First-principles data

[r2SCAN meta-GGA] Sc2Zr3NbN6 [C2/m]: unit cell volume = 277.2 Å³, number of formula units Z = 2
[r2SCAN meta-GGA] Ta6NiRu [Pm-3]: unit cell volume = 132.8 Å³, number of formula units Z = 1